Calculated properties

Ga2GeS (I-42d), Bi on Ge's site; a hydrogen-like model (on r2SCAN's band mass) (remark: a hydrogen-like estimate); HSE06 donor charge transition level below the conduction band minimum 0.01 eV; ionisation energy of the defect's deepest level with respect to the nearer band edge (HSE06) 0.01 eV
BaLaNbO₆Zn (P1); r2SCAN meta-GGA; single-crystal elastic constant C45 -3.6 GPa; single-crystal elastic constant C46 -1.5 GPa; single-crystal elastic constant C56 -16.5 GPa
C₂FeLiO₆ (R3̄); DFT (PBEsol) (remark: not the ground state); computed energy band gap 0.6 eV
AgAl₅La (P4/mmm); r2SCAN meta-GGA; minimum Ag–Al interatomic distance 2.66 Å; smallest aluminum–aluminum separation d_min 2.85 Å; minimum La–Al interatomic distance 3.09 Å